Simulation summary

At the r2SCAN level, rhombohedral AcWN3 (R3c, #161) shows a mean Bader charge on actinium atoms of 2.15 e, a mean Bader charge on tungsten atoms of 2.56 e and a mean Bader charge on nitrogen atoms of -1.57 e.
At the r2SCAN level, SrCoIn4 (Pmma) shows a mean Bader charge on strontium atoms of 1.33 e, a mean Bader charge on cobalt atoms of -0.55 e and a mean Bader charge on indium atoms of -0.20 e.
At the r2SCAN+U level, CoTaNbO6 (P42nm) shows a mean Bader charge on cobalt atoms of 1.47 e, a mean Bader charge on tantalum atoms of 3.05 e, a mean Bader charge on niobium atoms of 2.92 e and a mean Bader charge on oxygen atoms of -1.24 e.
According to r2SCAN+rVV10, rhombohedral CaAg3Te3 (R-3, #148) has a mean Bader charge on silver atoms of 0.14 e, a mean Bader charge on calcium atoms of 1.44 e and a mean Bader charge on tellurium atoms of -0.62 e.
At the r2SCAN+rVV10 level, monoclinic Sr3Si2As4 (C2/c, #15) shows a mean Bader charge on strontium atoms of 1.45 e, a mean Bader charge on silicon atoms of 0.92 e and a mean Bader charge on arsenic atoms of -1.55 e.
According to r2SCAN, trigonal TlBiCdF6 (P-31c, #163) has a mean Bader charge on thallium atoms of 0.91 e, a mean Bader charge on bismuth atoms of 2.23 e, a mean Bader charge on cadmium atoms of 1.50 e and a mean Bader charge on fluorine atoms of -0.77 e.
At the r2SCAN level, triclinic Nb2V5W2 (P-1, #2) shows a mean Bader charge on niobium atoms of -0.01 e, a mean Bader charge on vanadium atoms of 0.32 e and a mean Bader charge on tungsten atoms of -0.80 e.
According to r2SCAN, hexagonal Pd2V3TeS6 (P-62m, #189) has a mean Bader charge on palladium atoms of 0.16 e, a mean Bader charge on vanadium atoms of 1.40 e, a mean Bader charge on tellurium atoms of 0.41 e and a mean Bader charge on sulfur atoms of -0.82 e.
At the r2SCAN level, hexagonal Ta2Mn3Si (P6_3/mmc, #194) shows a mean Bader charge on tantalum atoms of 0.83 e, a mean Bader charge on manganese atoms of -0.27 e and a mean Bader charge on silicon atoms of -0.84 e.
At the r2SCAN level, scheelite RaMoO4 shows a mean Bader charge on radium atoms of 1.73 e, a mean Bader charge on molybdenum atoms of 2.71 e and a mean Bader charge on oxygen atoms of -1.11 e.
At the r2SCAN level, cubic MgAgZn4 (F-43m, #216) shows a mean Bader charge on magnesium atoms of 1.59 e, a mean Bader charge on silver atoms of -0.44 e and a mean Bader charge on zinc atoms of -0.29 e.
At the r2SCAN level, tetragonal NiRu4Al5 (P4/mmm, #123) shows a mean Bader charge on nickel atoms of -1.40 e, a mean Bader charge on ruthenium atoms of -2.18 e and a mean Bader charge on aluminum atoms of 2.02 e.
According to r2SCAN, tetragonal Cu2ZnZrS4 (I-42m, #121) has a mean Bader charge on copper atoms of 0.55 e, a mean Bader charge on zinc atoms of 0.96 e, a mean Bader charge on zirconium atoms of 2.07 e and a mean Bader charge on sulfur atoms of -1.03 e.
According to r2SCAN, tetragonal YCo4Si2 (P4_2/mnm, #136) has a mean Bader charge on yttrium atoms of 1.65 e, a mean Bader charge on cobalt atoms of -0.21 e and a mean Bader charge on silicon atoms of -0.41 e.
At the r2SCAN+U level, orthorhombic Ce2SiO4Te (Pbcm, #57) shows a mean Bader charge on cerium atoms of 2.09 e, a mean Bader charge on silicon atoms of 3.29 e, a mean Bader charge on oxygen atoms of -1.58 e and a mean Bader charge on tellurium atoms of -1.15 e.
According to r2SCAN+rVV10, monoclinic InSbTe2 (P2_1/m, #11) has a mean Bader charge on indium atoms of 0.56 e, a mean Bader charge on antimony atoms of 0.45 e and a mean Bader charge on tellurium atoms of -0.51 e.
At the r2SCAN+rVV10 level, monoclinic MnCr2Se6 (C2/m, #12) shows a mean Bader charge on manganese atoms of 1.12 e, a mean Bader charge on chromium atoms of 1.20 e and a mean Bader charge on selenium atoms of -0.59 e.
At the r2SCAN+U level, monoclinic FeTi2O2(PO4)2 (P2_1/c, #14) shows a mean Bader charge on iron atoms of 1.55 e, a mean Bader charge on titanium atoms of 2.42 e, a mean Bader charge on phosphorus atoms of 3.91 e and a mean Bader charge on oxygen atoms of -1.42 e.
According to r2SCAN, orthorhombic Ba3Al2SnSi (Imm2, #44) has a mean Bader charge on barium atoms of 1.18 e, a mean Bader charge on tin atoms of -1.96 e and a mean Bader charge on silicon atoms of -2.12 e.
At the r2SCAN level, orthorhombic La2RhPtSi4 (Amm2, #38) shows a mean Bader charge on lanthanum atoms of 1.48 e, a mean Bader charge on rhodium atoms of -0.79 e, a mean Bader charge on platinum atoms of -1.39 e and a mean Bader charge on silicon atoms of -0.20 e.
At the r2SCAN level, tetragonal TaNbO4 (I4_1md, #109) shows a mean Bader charge on tantalum atoms of 2.72 e, a mean Bader charge on niobium atoms of 2.35 e and a mean Bader charge on oxygen atoms of -1.27 e.
According to r2SCAN+U, monoclinic Sr2PbPuO6 (P2_1/c, #14) has a mean Bader charge on strontium atoms of 1.63 e, a mean Bader charge on lead atoms of 1.42 e, a mean Bader charge on plutonium atoms of 2.61 e and a mean Bader charge on oxygen atoms of -1.21 e.
At the r2SCAN level, AuInS (P21/c) shows a mean Bader charge on gold atoms of -0.27 e, a mean Bader charge on indium atoms of 1.03 e and a mean Bader charge on sulfur atoms of -0.76 e.
At the r2SCAN level, tetragonal MgZnGa5 (P4/mmm, #123) shows a mean Bader charge on magnesium atoms of 1.57 e, a mean Bader charge on zinc atoms of -0.02 e and a mean Bader charge on gallium atoms of -0.31 e.
At the r2SCAN+rVV10 level, orthorhombic Ba3WP4 (Pbca, #61) shows a mean Bader charge on barium atoms of 1.38 e, a mean Bader charge on tungsten atoms of 1.08 e and a mean Bader charge on phosphorus atoms of -1.30 e.
According to r2SCAN+rVV10, monoclinic KAgZrTe3 (P2_1/m, #11) has a mean Bader charge on potassium atoms of 0.80 e, a mean Bader charge on silver atoms of 0.02 e, a mean Bader charge on zirconium atoms of 1.81 e and a mean Bader charge on tellurium atoms of -0.88 e.
At the r2SCAN+rVV10 level, monoclinic BSF (P2_1/m, #11) shows a mean Bader charge on boron atoms of 1.91 e, a mean Bader charge on sulfur atoms of -1.05 e and a mean Bader charge on fluorine atoms of -0.86 e.
At the r2SCAN level, tetragonal Nb14VPt (P4/mmm, #123) shows a mean Bader charge on niobium atoms of 0.11 e, a mean Bader charge on vanadium atoms of 0.27 e and a mean Bader charge on platinum atoms of -1.85 e.
At the r2SCAN level, rhombohedral Sc4Rh2PtAu (R-3m, #166) shows a mean Bader charge on scandium atoms of 1.62 e, a mean Bader charge on rhodium atoms of -1.48 e, a mean Bader charge on platinum atoms of -1.91 e and a mean Bader charge on gold atoms of -1.62 e.
At the r2SCAN level, monoclinic Ba3AuZn (P2_1/m, #11) shows a mean Bader charge on barium atoms of 0.91 e, a mean Bader charge on gold atoms of -1.73 e and a mean Bader charge on zinc atoms of -1.00 e.
At the r2SCAN level, orthorhombic Ti2RhPd2 (Cmcm, #63) shows a mean Bader charge on titanium atoms of 1.53 e, a mean Bader charge on rhodium atoms of -1.35 e and a mean Bader charge on palladium atoms of -0.86 e.
According to r2SCAN, La2Ru2Al3 (C2/m) has a mean Bader charge on lanthanum atoms of 1.28 e, a mean Bader charge on ruthenium atoms of -2.81 e and a mean Bader charge on aluminum atoms of 1.02 e.